r2SCAN+U run on La3Mn4AmO12 (Pm) finished: energy above hull = 10 meV/atom, states at Fermi level = 0.11 per eV per atom, unenhanced Sommerfeld coefficient = 5.4 mJ/(mol K²), density = 7.36 g/cm³, formation energy with spin-orbit coupling = -2.938 eV/atom
r2SCAN meta-GGA run on MnNiAs (P-62m) finished: energy above hull = 18 meV/atom, cohesive energy = 3.98 eV/atom, states at Fermi level = 0.37 per eV per atom, unenhanced Sommerfeld coefficient = 2.58 mJ/(mol K²), density = 7.63 g/cm³
r2SCAN+rVV10 run on BaLa4S5 (barium lanthanum sulfide) (C2/m) finished: energy above hull = 27 meV/atom, cohesive energy = 5.89 eV/atom, states at Fermi level = 0.49 per eV per atom, unenhanced Sommerfeld coefficient = 11.4 mJ/(mol K²), density = 5.37 g/cm³
r2SCAN+U run on Cu3Mn4O12 (copper manganese oxide) (Im-3) finished: energy above hull = 53 meV/atom, states at Fermi level = 0.26 per eV per atom, unenhanced Sommerfeld coefficient = 11.6 mJ/(mol K²), density = 5.55 g/cm³
r2SCAN meta-GGA run on Nb2CoRu5B2 (niobium cobalt ruthenium boride) (P4/mbm) finished: energy above hull = 0.0 meV/atom, cohesive energy = 6.54 eV/atom, states at Fermi level = 0.49 per eV per atom, unenhanced Sommerfeld coefficient = 11.5 mJ/(mol K²), density = 10.13 g/cm³
r2SCAN meta-GGA run on LiBaPd2Ge2 (lithium barium palladium germanide) (P-3m1) finished: energy above hull = 0.0 meV/atom, cohesive energy = 3.97 eV/atom, states at Fermi level = 0.42 per eV per atom, unenhanced Sommerfeld coefficient = 6.00 mJ/(mol K²), density = 6.71 g/cm³
r2SCAN meta-GGA run on Ni2ZnGa (Fm-3m) finished: energy above hull = 3 meV/atom, cohesive energy = 3.74 eV/atom, states at Fermi level = 0.50 per eV per atom, unenhanced Sommerfeld coefficient = 4.76 mJ/(mol K²), density = 8.94 g/cm³
r2SCAN meta-GGA run on Y-Ni-Pd-Ga compound Y2Ni4PdGa3 (P-4m2) finished: energy above hull = 79 meV/atom, cohesive energy = 4.51 eV/atom, states at Fermi level = 0.48 per eV per atom, unenhanced Sommerfeld coefficient = 11.3 mJ/(mol K²), density = 7.59 g/cm³
r2SCAN meta-GGA run on Rb3Li2GaF9 (P-3m1) finished: energy above hull = 44 meV/atom, cohesive energy = 3.93 eV/atom, states at Fermi level = 0.23 per eV per atom, unenhanced Sommerfeld coefficient = 8.1 mJ/(mol K²), density = 4.18 g/cm³
r2SCAN meta-GGA run on La4PtN2 (lanthanum platinum nitride) (Cmcm) finished: energy above hull = 87 meV/atom, cohesive energy = 5.62 eV/atom, states at Fermi level = 0.69 per eV per atom, unenhanced Sommerfeld coefficient = 11.34 mJ/(mol K²), density = 8.08 g/cm³, formation energy with spin-orbit coupling = -1.184 eV/atom
r2SCAN meta-GGA run on MgPd2PtB (P4/mmm) finished: energy above hull = 80 meV/atom, cohesive energy = 4.86 eV/atom, states at Fermi level = 0.50 per eV per atom, unenhanced Sommerfeld coefficient = 5.90 mJ/(mol K²), density = 10.19 g/cm³, formation energy with spin-orbit coupling = -0.492 eV/atom
r2SCAN+rVV10 run on Bi5S7 (bismuth sulfide) (C2/m) finished: energy above hull = 69 meV/atom, cohesive energy = 3.23 eV/atom, states at Fermi level = 0.31 per eV per atom, unenhanced Sommerfeld coefficient = 8.9 mJ/(mol K²), density = 6.84 g/cm³, formation energy with spin-orbit coupling = -0.277 eV/atom